When Cu3Au-type TiIr3 is calculated with PBEsol+DMFT, the electronic heat capacity coefficient γ is 6.228 mJ/(mol K²).
When Ca2ZrIr4Ga3 (P-4m2, no. 115) is calculated with DFT-r2SCAN, the energy above hull is 59 meV/atom, the cohesive energy is 5.39 eV/atom, the states at Fermi level is 0.55 per eV per atom, the unenhanced Sommerfeld coefficient is 12.9 mJ/(mol K²), the density is 10.03 g/cm³ and the formation energy with spin-orbit coupling is -0.684 eV/atom.
When CsLiF2 (C2/c, no. 15) is calculated with DFT-r2SCAN, the isochoric heat capacity (50 K) is 30.4 J/(mol K), the isochoric heat capacity (100 K) is 52.8 J/(mol K), the isochoric heat capacity (200 K) is 76.0 J/(mol K), the isochoric heat capacity (298 K) is 86.4 J/(mol K), the isochoric heat capacity (600 K) is 96.0 J/(mol K) and the isochoric heat capacity (1000 K) is 98.4 J/(mol K).
When Ti3SnO8 (P2) is calculated with DFT-r2SCAN, the isochoric heat capacity (50 K) is 18 J/(mol K), the isochoric heat capacity (100 K) is 70 J/(mol K), the isochoric heat capacity (200 K) is 167 J/(mol K), the isochoric heat capacity (298 K) is 220 J/(mol K), the isochoric heat capacity (600 K) is 275 J/(mol K) and the isochoric heat capacity (1000 K) is 290 J/(mol K).